We ran r²SCAN+rVV10 on neodymium diselenide [P21/c] (600 K) and found that its cubic forces at classical thermal displacements percent of harmonic is 22, its four phonon percent of heat carrying phonons scattering is 10 and its tunnelling percent of conductivity is 17.

When SrPdIrO6 [P-31c] (600 K) is calculated with DFT (r2SCAN), the cubic forces at classical thermal displacements percent of harmonic is 20, the four phonon percent of heat carrying phonons scattering is 10 and the tunnelling percent of conductivity is 9.

When LaCoSeO6 [P312] (at 300 K) is calculated with r²SCAN+U, the cubic forces at classical thermal displacements percent of harmonic is 12, the four phonon percent of heat carrying phonons scattering is 4 and the tunnelling percent of conductivity is 2.

When Ga4As3N [P-43m] (600 K) is calculated with DFT (r2SCAN), the cubic forces at classical thermal displacements percent of harmonic is 23, the four phonon percent of heat carrying phonons scattering is 17 and the tunnelling percent of conductivity is 2.

We ran r²SCAN+rVV10 on Ba4Au2AsP [P2/m] (300 K) and found that its cubic forces at classical thermal displacements percent of harmonic is 23, its four phonon percent of heat carrying phonons scattering is 9 and its tunnelling percent of conductivity is 8.

When Sc2S3 [Fddd] (at 600 K) is calculated with DFT (r2SCAN), the cubic forces at classical thermal displacements percent of harmonic is 24, the four phonon percent of heat carrying phonons scattering is 7 and the tunnelling percent of conductivity is 17.

When CuPt-ordered GaAs0.5P0.5 (600 K) is calculated with DFT (r2SCAN), the cubic forces at classical thermal displacements percent of harmonic is 22, the four phonon percent of heat carrying phonons scattering is 15 and the tunnelling percent of conductivity is 1.

When Sr3GaP3 [Cmce] (600 K) is calculated with r²SCAN+rVV10, the cubic forces at classical thermal displacements percent of harmonic is 27, the four phonon percent of heat carrying phonons scattering is 10 and the tunnelling percent of conductivity is 20.

We ran DFT (r2SCAN) on Tl2Au4S3 [Pmmn] (300 K) and found that its cubic forces at classical thermal displacements percent of harmonic is 23, its four phonon percent of heat carrying phonons scattering is 23 and its tunnelling percent of conductivity is 24.

We ran DFT (r2SCAN) on calcium monophosphide [P-62m] (300 K) and found that its cubic forces at classical thermal displacements percent of harmonic is 20, its four phonon percent of heat carrying phonons scattering is 7 and its tunnelling percent of conductivity is 4.

We ran DFT (r2SCAN) on lithium decahydro-closo-decaborate [P6422] (300 K) and found that its cubic forces at classical thermal displacements percent of harmonic is 16.

We ran r²SCAN+U on CuCoPdO4 [Imma] (at 600 K) and found that its cubic forces at classical thermal displacements percent of harmonic is 20, its four phonon percent of heat carrying phonons scattering is 13 and its tunnelling percent of conductivity is 5.

When neodymium aluminum borate [C2/c] (600 K) is calculated with DFT (r2SCAN), the cubic forces at classical thermal displacements percent of harmonic is 16, the four phonon percent of heat carrying phonons scattering is 11 and the tunnelling percent of conductivity is 28.

When magnesium chromate [Cmcm] (600 K) is calculated with DFT (r2SCAN), the cubic forces at classical thermal displacements percent of harmonic is 19, the four phonon percent of heat carrying phonons scattering is 16 and the tunnelling percent of conductivity is 11.

When Y2V2O7 [P-1] (at 300 K) is calculated with r²SCAN+U, the cubic forces at classical thermal displacements percent of harmonic is 16, the four phonon percent of heat carrying phonons scattering is 6 and the tunnelling percent of conductivity is 6.

When tantalum borate [I41/amd] (300 K) is calculated with DFT (r2SCAN), the cubic forces at classical thermal displacements percent of harmonic is 10, the four phonon percent of heat carrying phonons scattering is 3 and the tunnelling percent of conductivity is 1.

When MgFeAlO4 [P4122] (600 K) is calculated with r²SCAN+U, the cubic forces at classical thermal displacements percent of harmonic is 19, the four phonon percent of heat carrying phonons scattering is 5 and the tunnelling percent of conductivity is 12.

When cobalt metastannate [R-3] (300 K) is calculated with r²SCAN+U, the cubic forces at classical thermal displacements percent of harmonic is 14, the four phonon percent of heat carrying phonons scattering is 5 and the tunnelling percent of conductivity is 2.

When Sm3AgSiS7 [P63] (at 600 K) is calculated with DFT (r2SCAN), the cubic forces at classical thermal displacements percent of harmonic is 24, the four phonon percent of heat carrying phonons scattering is 12 and the tunnelling percent of conductivity is 23.

We ran DFT (r2SCAN) on half-Heusler TmNiBi (300 K) and found that its cubic forces at classical thermal displacements percent of harmonic is 15, its four phonon percent of heat carrying phonons scattering is 7 and its tunnelling percent of conductivity is 1.

We ran r²SCAN+U on MgMnSnO4 [Imma] (at 300 K) and found that its cubic forces at classical thermal displacements percent of harmonic is 17, its four phonon percent of heat carrying phonons scattering is 4 and its tunnelling percent of conductivity is 2.

We ran DFT (r2SCAN) on Rb3TlIn2O6 [C2/m] (at 300 K) and found that its cubic forces at classical thermal displacements percent of harmonic is 20, its four phonon percent of heat carrying phonons scattering is 8 and its tunnelling percent of conductivity is 8.

We ran DFT (r2SCAN) on Ru3Sn7 [Im-3m] (at 300 K) and found that its cubic forces at classical thermal displacements percent of harmonic is 18, its four phonon percent of heat carrying phonons scattering is 3 and its tunnelling percent of conductivity is 7.

We ran DFT (r2SCAN) on AlB2-type MnB2 [P6/mmm] (at 600 K) and found that its cubic forces at classical thermal displacements percent of harmonic is 21, its four phonon percent of heat carrying phonons scattering is 18 and its tunnelling percent of conductivity is 1.